Calculated properties

Compound & Space group & System & Functional & Remark & Result \\
\hline
Ag₂SiSnTe₄ & Fmm2 & - & r2SCAN+SOC & The undoped crystal's own electrons and holes change the coefficient by 10 μV/K or more up to 10¹⁸ per cm³ at 600 K and up to 10¹⁹ at 900 K, and the second set's often at heavier doping and lower temperature too. Those values, of which some even have their sign reversed, hang on the gap, and on giving electrons and holes the same relaxation time. r2SCAN usually makes a gap too narrow. HSE06 gives these bands a gap of 0.70 eV & intrinsic electron or hole concentration at 300 K 2.1e+15 cm^-3; intrinsic electron or hole concentration at 600 K 4.4e+17 cm^-3; intrinsic electron or hole concentration at 900 K 4.1e+18 cm^-3 \\
As₂O₇Ti & C2/c & Ho substituting for Ti (Ho_Ti) & r2SCAN with HSE06 band edges & further charges may be stable & FWHM at 300 K of the luminescence from electron capture by a centre of charge 0 0.75 eV \\
NiTaZr₂ & P4/mmm & - & r2SCAN meta-GGA & - & ⟨V_Bader⟩(Zr) 15.5 Å3; ⟨V_Bader⟩(Ta) 24.4 Å3; ⟨V_Bader⟩(Ni) 18.3 Å3 \\
Ca₄I₅Sb & C2/m & - & r2SCAN+rVV10 & - & 5s-projected electron count per Sb site in the occupied bands 1.8; centroid of the occupied Sb 5s PDOS (E_VBM = 0) -8.00 eV; 5p-projected electron count per Sb site in the occupied bands 5.1; centroid of the occupied Sb 5p PDOS (E_VBM = 0) -0.91 eV; 5p-projected electron count per I site in the occupied bands 5.7; centroid of the occupied I 5p PDOS (E_VBM = 0) -3.19 eV \\
Ba₄F₂₄HP₃ & P1̄ & - & r2SCAN meta-GGA & - & C45 2.2 GPa; C46 1.4 GPa; C56 1.3 GPa \\
Mg₂MoO₈Sc₂W & C2/m & ε_[010] = +0.75%, uniaxial & r2SCAN meta-GGA & not the ground state & lowest ω_opt(Γ) (< 0 if imaginary) -267.6 1/cm \\
Y3AuS6 & P-1 & - & r2SCAN meta-GGA & - & B0 72 GPa \\
B₄Co₂LaRu₂Y & C222 & - & HSE06 hybrid DFT & - & density of states within about 0.2 eV of the Fermi energy 0.104 states/eV per atom \\